Calculated properties

According to PBEsol, Co8Al3Si5 (P1) (remark: another spin order may be lower) has a magnetic moment per formula unit of 2.74 μB.